Q: What does DFT-r2SCAN give for Sr3In2Ge3O12 garnet (for T = 300 K)?
A: The frequency at 50% cumulative lattice thermal conductivity for 100 nm grains is 74 cm^-1 and the frequency at 90% cumulative lattice thermal conductivity for 100 nm grains is 186 cm^-1.

Q: What does r2SCAN+rVV10 give for Ba2ZnAs2 (Ibam) (at 600 K)?
A: The frequency at 50% cumulative lattice thermal conductivity for 100 nm grains is 39 cm^-1 and the frequency at 90% cumulative lattice thermal conductivity for 100 nm grains is 98 cm^-1.

Q: What does r2SCAN+U give for NaCrSi2O6 (C2/c, #15) (for T = 300 K)?
A: The frequency at 50% cumulative lattice thermal conductivity for 100 nm grains is 119 cm^-1 and the frequency at 90% cumulative lattice thermal conductivity for 100 nm grains is 349 cm^-1.

Q: What does r2SCAN+rVV10 give for Sr2ZnAs2 (strontium zinc arsenide) (Cmc2_1, #36) (for T = 600 K)?
A: The frequency at 50% cumulative lattice thermal conductivity for 100 nm grains is 44 cm^-1 and the frequency at 90% cumulative lattice thermal conductivity for 100 nm grains is 137 cm^-1.